DFT results

Y5Co2Zn (I4/mcm, tetragonal) by r2SCAN => log moment slope with log volume 2.57, hydrostatic bulk modulus 51.7 GPa
MgHg2Te3 (Cmc2_1, orthorhombic), T/K = 300 by r2SCAN+rVV10 => median free path (heat carriers) 16 nm, median speed (heat carriers) 1.2 km/s, median lifetime (heat carriers) 8.9 ps
epsilon-tungsten semicarbide by r2SCAN => rms displacement along one axis at 298 K (W) 0.056 Å, rms displacement along one axis at 298 K (C) 0.060 Å
ordered Cd0.25Zn0.75Se(110) surface (P-43m, cubic), CdZnSe2 termination above Se and, on the other side, Se termination above 2 Zn by r2SCAN => mean surface energy 0.39 J/m², mean tensile surface stress averaged over directions 0.3 N/m